Computed values

[TM] PbGeAs2 (I-42d, #122) (remark: doubtful: it relaxed to a cell whose proportions differ from the given one's by over 8%): unit cell volume = 398.9 Å³, number of atoms in the cell = 16, volume per atom = 24.93 Å³
[PBE] WMo3 intermetallic (P4/mmm, #123): unit cell volume = 63.23 Å³, number of formula units Z = 1
[PBE] GeSb2Se4 (R-3m, #166): unit cell volume (hexagonal axes, Z = 3) = 523.8 Å³
[PBEsol+D3(BJ)] rubidium gold sulfide RbAuS (Cmcm, #63): unit cell volume = 319.2 Å³, number of formula units Z = 4